- VPt4Zn3 in P4/mmm: r²SCAN hull distance 9 meV/atom, crystal binding energy relative to isolated atoms 4.61 eV/atom, DOS at EF 0.35 per eV per atom, γ_band 6.64 mJ/(mol K²), ρ 14.97 g/cm³, formation energy E_f calculated with spin–orbit coupling (SOC) -0.609 eV/atom
- Rh2SnSi in Pmmn: r²SCAN hull distance 0.0 meV/atom, crystal binding energy relative to isolated atoms 5.40 eV/atom, DOS at EF 0.29 per eV per atom, γ_band 2.68 mJ/(mol K²), ρ 8.90 g/cm³, formation energy E_f calculated with spin–orbit coupling (SOC) -0.697 eV/atom
- Mg2BiN in R-3m: r²SCAN hull distance 29 meV/atom, crystal binding energy relative to isolated atoms 3.24 eV/atom, DOS at EF 0.10 per eV per atom, γ_band 0.92 mJ/(mol K²), ρ 6.41 g/cm³, formation energy E_f calculated with spin–orbit coupling (SOC) -0.605 eV/atom
- Ni2S in C2/c: r²SCAN hull distance 79 meV/atom, crystal binding energy relative to isolated atoms 4.37 eV/atom, DOS at EF 0.63 per eV per atom, γ_band 4.44 mJ/(mol K²), ρ 6.59 g/cm³